Calculated properties

Ba2GeO4 (P2_1/c, monoclinic), K atom occupying a Ba lattice site, on the 4e position, fractional coordinates 0.32, 0.66, 0.58
functional: r²SCAN with HSE06 band edges
(-1/0) CTL above the VBM: 1.28 eV
(-1/0) CTL below the CBM: 4.54 eV